Simulation summary

RbKNbF6 (P-31c)
functional: r²SCAN
volume of the unit cell (18 atoms): 351.5 Å³

LiScAuIn (F-43m)
functional: PET-OMat-S (machine-learned potential)
cell volume V (Z = 4): 293.6 Å³
volume per atom: 18.35 Å³

YMn2Ge2 (I4/mmm)
functional: HISS
unit cell volume (10 atoms): 191.4 Å³

inverse spinel Mg2TiO4 (Imma)
functional: SCAN+rVV10
volume of the conventional unit cell: 296.3 Å³
number of atoms in the cell: 28